Calculated properties

Calculations on the (11-20) surface of K3Cl2I (P-3m1) (9.2 Å film) with HSE06 hybrid DFT yield a calculated bandgap of 4.56 eV. Calculations on La3AgZn3 (Imm2) with r2SCAN meta-GGA yield a n(La 5d) per atom summed over filled states of 2.6, a centroid of the occupied La 5d PDOS (EF = 0) of -1.52 eV, a n(La 4f) per atom summed over filled states of 0.1, a centroid of the occupied La 4f PDOS (EF = 0) of -1.08 eV, a n(Ag 4d) per atom summed over filled states of 9.7 and a centroid of the occupied Ag 4d PDOS (EF = 0) of -5.28 eV. With r2SCAN+rVV10 with HSE06 band edges, we obtain for interstitial S in InSbS3 (Pnma) (in the growth that favours it most) (remark: further charges may be stable) a defect formation energy E^f for a mid-gap Fermi level of 1.15 eV. With SevenNet-0 (machine-learned potential), we obtain for orthorhombic Cs2Rb6TeSe3 (#42) a G_Hill of 4.92 GPa, a Young's modulus (Voigt–Reuss–Hill average) of 13.06 GPa, a Γ-point frequency of the computational cell's topmost phonon branch of 82.55 cm-1, an energy relative to the composition-weighted average of CsRb3Te2 and CsRb3Se2 in their P-4m2 forms of 5.590 meV per atom, a Poisson's ratio (Hill) of 0.327 and a polycrystalline longitudinal elastic wave velocity vl of 2.427 km s⁻¹. With r2SCAN+rVV10, we obtain for an YPt2(111) [Fd-3m]/Ag2SeO4(001) [Fddd] stack a minimum interfacial distance of 2.09 Å and an interface dipole of -1.54 eV. With r2SCAN + spin-orbit coupling, we obtain for hole transport in monoclinic NaY(PO4)F (#12) (remark: The holes are so heavy that they may hop rather than move in bands, which the calculation assumes) a (S²σ/τ)_max at T = 300 K of 12 ×10¹⁰ W/(m K² s), a (S²σ/τ)_max at T = 600 K of 14 ×10¹⁰ W/(m K² s) and a (S²σ/τ)_max at T = 900 K of 15 ×10¹⁰ W/(m K² s). Calculations on B4 magnesium selenide (-3% biaxial strain parallel to (10-10)) with HSE06 hybrid DFT yield a calculated bandgap of 3.60 eV. When unstrained MgSe (zinc blende, F-43m) is measured, the band gap is 4.05 eV (300 K). With r2SCAN+rVV10, we obtain for Fm-3m Rh(110) on Pna21 ZnSiN2(010) (remark: this method failed a lab check: work of separation) a work of separation per unit area of 2.57 J m⁻². Calculations on monoclinic Nb2Te6I (#14) with r2SCAN+rVV10 yield a heat of formation of -0.45 eV per atom. Calculations on Ca4MgTe5 (Immm) (+1% biaxial strain in the (001) plane) with r2SCAN meta-GGA yield an a-axis length of 4.485 Å, a lattice parameter b of 6.392 Å, a lattice constant c of 22.12 Å, a ρ_calc of 4.308 g/cc, a mean nearest-neighbour distance of 3.124 Å and a shortest Mg–neighbor distance in the first coordination shell of 3.037 Å. With r2SCAN+rVV10, we obtain for amorphous La59Si36Al5 oxynitride with 21% N (remark: a learned potential made the glass) a density d of 5.15 g/cc. Calculations on monoclinic Ba3Zn2As2P2 (#12) with r2SCAN+rVV10 yield a mean Ba Bader volume of 27.2 Å³, a mean Zn Bader volume of 15.6 Å³, a mean As Bader volume of 31.6 Å³ and a mean P Bader volume of 31.9 Å³.